{"formula": "Pd5AuZn4", "sg": "P4/mmm", "xc": "DFT-r2SCAN", "remark": "metallic, and in good metals electrons carry most of the heat", "bulk over shear modulus": 3.06, "longitudinal sound speed [km/s]": 4.51, "transverse sound speed [km/s]": 2.15, "mean sound speed [km/s]": 2.42, "Debye temperature [K]": 296, "minimum lattice thermal conductivity [W/(m K)]": 0.83}